DFT results

r²SCAN+rVV10 run on Na2NdBiTe4 (P2/m) finished: VB1–VB2 splitting = 0.00 eV
r2SCAN meta-GGA run on C1 S1 Y2 (R3̄m, No. 166) finished: VB1–VB2 splitting = 0.00 eV
r2SCAN meta-GGA run on columbite-type MgNb₂O₆ finished: VB1–VB2 splitting = 0.00 eV
r2SCAN meta-GGA run on Ca7NbSi4O17F (Pc) finished: VB1–VB2 splitting = 0.00 eV